Formula  Symmetry  Functional  Result
YAgP2S6  P-31c  r2SCAN+rVV10  hole mass (in the ab plane) 2.5 m_e; hole mass (along c) 3.2 m_e
indium gallium arsenide (InGa2As3)  Cc  r2SCAN+rVV10  hole mass (at 7° from the normal to the ab plane) 0.30 m_e; hole mass (at 7° from a) 0.43 m_e; hole mass (along b) 0.54 m_e
thallium cadmium molybdenum fluoride (TlCdMoF7)  Cmcm  r2SCAN+U  hole mass (along c) 6.5 m_e; hole mass (along b) 14 m_e; hole mass (along a) 46 m_e
hafnium platinum bismuth antimonide (Hf3Pt4Bi2Sb2)  I-42m  r²SCAN  hole mass (in the ab plane) 0.26 m_e
KAlP  C2/m  r²SCAN  hole mass (at 11° from a) 0.24 m_e; hole mass (along b) 1.1 m_e; hole mass (at 11° from the normal to the ab plane) 1.3 m_e
LuSr2SbO6  C2/m  r²SCAN  hole mass (at 15° from a) 1.2 m_e; hole mass (along b) 1.8 m_e; hole mass (at 15° from the normal to the ab plane) 3.0 m_e
CdSbO2F  P21/m  r2SCAN+rVV10  hole mass (at 4° from [101]) 0.71 m_e; hole mass (along b) 1.0 m_e; hole mass (at 16° from [10−1]) 1.4 m_e
Co2B2O5  P-1  r2SCAN+U  hole mass (along a) 4.0 m_e